Simulation summary

With r2SCAN meta-GGA, we obtain for RhIr2Zn8 [Immm] an average QTAIM atomic volume of Rh of 17.6 Å^3, an average QTAIM atomic volume of Ir of 20.3 Å^3 and an average QTAIM atomic volume of Zn of 12.1 Å^3.

With r2SCAN meta-GGA, we obtain for monoclinic NaTbSi₂O₆ [P2₁/c, No. 14] an average QTAIM atomic volume of Na of 9.3 Å^3, an average QTAIM atomic volume of Tb of 13.9 Å^3, an average QTAIM atomic volume of Si of 2.8 Å^3 and an average QTAIM atomic volume of O of 17.5 Å^3.

With r2SCAN meta-GGA, we obtain for tetragonal Ca₂MnNi₄Ge₃ (calcium manganese nickel germanide) [P4̄m2, No. 115] an average QTAIM atomic volume of Ca of 12.9 Å^3, an average QTAIM atomic volume of Mn of 14.0 Å^3, an average QTAIM atomic volume of Ni of 15.9 Å^3 and an average QTAIM atomic volume of Ge of 19.3 Å^3.

Calculations on hexagonal Sc₃Zr₃PdTe₂ (scandium zirconium palladium telluride) [P6̄2m, No. 189] with r2SCAN meta-GGA yield an average QTAIM atomic volume of Sc of 13.6 Å^3, an average QTAIM atomic volume of Zr of 20.7 Å^3, an average QTAIM atomic volume of Pd of 28.8 Å^3 and an average QTAIM atomic volume of Te of 34.2 Å^3.

With r²SCAN+rVV10, we obtain for orthorhombic La₂ZnSnSe₅ (lanthanum zinc tin selenide) [Cmc2₁, No. 36] an average QTAIM atomic volume of La of 22.0 Å^3, an average QTAIM atomic volume of Zn of 13.9 Å^3, an average QTAIM atomic volume of Sn of 21.5 Å^3 and an average QTAIM atomic volume of Se of 30.3 Å^3.

With r2SCAN meta-GGA, we obtain for tetragonal Ni₃PtSi₂ (nickel platinum silicide) [P4mm, No. 99] an average QTAIM atomic volume of Ni of 11.1 Å^3, an average QTAIM atomic volume of Pt of 19.0 Å^3 and an average QTAIM atomic volume of Si of 9.9 Å^3.

Calculations on cubic LaScAgAl intermetallic [F4̄3m, No. 216] with r2SCAN meta-GGA yield an average QTAIM atomic volume of La of 23.5 Å^3, an average QTAIM atomic volume of Sc of 14.3 Å^3, an average QTAIM atomic volume of Ag of 28.1 Å^3 and an average QTAIM atomic volume of Al of 31.0 Å^3.

Calculations on BaRuIrP2 [I-4m2] with r2SCAN meta-GGA yield an average QTAIM atomic volume of Ba of 25.8 Å^3, an average QTAIM atomic volume of Ru of 16.6 Å^3, an average QTAIM atomic volume of Ir of 19.4 Å^3 and an average QTAIM atomic volume of P of 19.2 Å^3.

With r2SCAN meta-GGA, we obtain for orthorhombic TaPt₆Cu₅ intermetallic [Cmmm, No. 65] an average QTAIM atomic volume of Ta of 11.4 Å^3, an average QTAIM atomic volume of Pt of 17.3 Å^3 and an average QTAIM atomic volume of Cu of 10.4 Å^3.

Calculations on hexagonal NbRuGa intermetallic [P6̄2m, No. 189] with r2SCAN meta-GGA yield an average QTAIM atomic volume of Nb of 13.9 Å^3, an average QTAIM atomic volume of Ru of 18.6 Å^3 and an average QTAIM atomic volume of Ga of 13.9 Å^3.

Calculations on orthorhombic Sr₂ICl₃ [Amm2, No. 38] with r²SCAN+rVV10 yield an average QTAIM atomic volume of Sr of 19.6 Å^3, an average QTAIM atomic volume of I of 57.0 Å^3 and an average QTAIM atomic volume of Cl of 38.6 Å^3.

Calculations on monoclinic Fe₃Ni₄Ir intermetallic [C2/m, No. 12] with r2SCAN meta-GGA yield an average QTAIM atomic volume of Fe of 10.4 Å^3, an average QTAIM atomic volume of Ni of 11.2 Å^3 and an average QTAIM atomic volume of Ir of 16.8 Å^3.

With r2SCAN meta-GGA, we obtain for orthorhombic Sr₃Ca₁₃ intermetallic [Amm2, No. 38] an average QTAIM atomic volume of Sr of 34.1 Å^3 and an average QTAIM atomic volume of Ca of 48.1 Å^3.

Calculations on Zr3Ga [Pm-3n] with r2SCAN meta-GGA yield an average QTAIM atomic volume of Zr of 19.3 Å^3 and an average QTAIM atomic volume of Ga of 25.2 Å^3.

Calculations on orthorhombic Ti₂AgGa₃ intermetallic [Imm2, No. 44] with r2SCAN meta-GGA yield an average QTAIM atomic volume of Ti of 11.9 Å^3, an average QTAIM atomic volume of Ag of 19.5 Å^3 and an average QTAIM atomic volume of Ga of 17.3 Å^3.

Calculations on orthorhombic NiHf₈Te₆ (nickel hafnium telluride) [Pmmn, No. 59] with r2SCAN meta-GGA yield an average QTAIM atomic volume of Ni of 21.0 Å^3, an average QTAIM atomic volume of Hf of 17.3 Å^3 and an average QTAIM atomic volume of Te of 35.6 Å^3.